Computed values

When Ag2O (silver oxide) (space group No. 74) is calculated with DFT-r2SCAN, the unit cell volume is 197.5 Å³, the number of atoms in the cell is 12 and the volume per atom is 16.46 Å³.

When Cu2Zr3 (space group No. 139) is calculated with EAM (force field), the volume of the conventional unit cell is 178.2 Å³ and the number of formula units Z is 2.

When BNi2Pd4Ti2 (space group No. 139) is calculated with MACE-MPA-0 (machine-learned potential), the conventional cell volume is 243.7 Å³ and the number of formula units Z is 2.

When Cs2I6Po (space group No. 225) is calculated with DFT-PBEsol, the cell volume (36 atoms) is 1608 Å³ and the volume per atom is 44.66 Å³.

When Ga3PtSc3Si2 (space group No. 189) is calculated with r2SCAN-L, the cell volume V is 152.2 Å³, the number of formula units Z is 1 and the volume per atom is 16.91 Å³.

We ran DFT-r2SCAN on F6LaSc (space group No. 225) and found that its unit cell volume is 660.8 Å³ and its number of atoms in the cell is 32.

We ran PBE+D3(BJ) on rock-salt potassium chloride and found that its unit-cell volume is 246.7 Å³ and its number of formula units Z is 4.

We ran r2SCAN+D3(BJ) on Na2InSbI6 (space group R3) and found that its unit cell volume (hexagonal axes) is 1196 Å³, its number of atoms in the cell is 30 and its volume per atom is 39.87 Å³.

When AlTi2W (space group No. 123) is calculated with PET-MAD-S 1.6 (machine-learned potential), the unit cell volume (Z = 1) is 64.27 Å³.

When cristobalite-type boron phosphate is calculated with LAK, the cell volume V is 125.3 Å³ and the number of formula units Z is 2.

When PdPt3Al4 (space group R3) is calculated with DFT-r2SCAN, the unit cell volume (hexagonal axes, Z = 3) is 347.3 Å³.

We ran r2SCAN+rVV10 on KNaO (space group No. 129) and found that its cell volume is 95.46 Å³ and its number of atoms in the cell is 6.

When AsAuSr (space group No. 187) is calculated with DFT-PBEsol, the unit-cell volume is 217.6 Å³, the number of atoms in the cell is 9 and the volume per atom is 24.17 Å³.

We ran EAM (force field) on W3Ag (space group Immm) (remark: doubtful: it relaxed to a cell whose proportions differ from the given one's by over 8%) and found that its unit cell volume is 132.9 Å³ and its number of atoms in the cell is 8.

We ran DFT (LDA) on CInTa2 (space group No. 160) and found that its unit-cell volume (hexagonal axes, 12 atoms) is 179.1 Å³.

We ran HSEsol on LuNaO6Ti2 (space group No. 31) and found that its volume of the unit cell (20 atoms) is 209.8 Å³ and its volume per atom is 10.49 Å³.

We ran DFT-r2SCAN on Ni3IrSi8 (space group Pm-3m) and found that its cell volume (Z = 1) is 162.6 Å³.

We ran DFT-PBE on F6Mn2Na (space group No. 12) and found that its conventional cell volume is 254.9 Å³ and its number of atoms in the cell is 18.

When FeMnV (space group No. 156) is calculated with DFT-r2SCAN, the conventional cell volume (6 atoms) is 74.94 Å³.

When RbFeO2 (space group Fd-3m) is calculated with r2SCAN+U, the volume of the unit cell (32 atoms) is 609.6 Å³.

When BeCu2I4 (space group No. 121) is calculated with r2SCAN+rVV10, the cell volume V (Z = 2) is 402.5 Å³.

When CoF4Li (space group No. 14) is calculated with r2SCAN+U, the volume of the conventional unit cell is 127.8 Å³ and the number of atoms in the cell is 12.

When AgMn6O8Tb (space group No. 146) is calculated with PBE+U, the cell volume V (hexagonal axes) is 621.1 Å³ and the number of atoms in the cell is 48.

We ran DFT-r2SCAN on Ba2S6TiZr (space group No. 225) and found that its volume of the unit cell is 954.4 Å³ and its number of formula units Z is 4.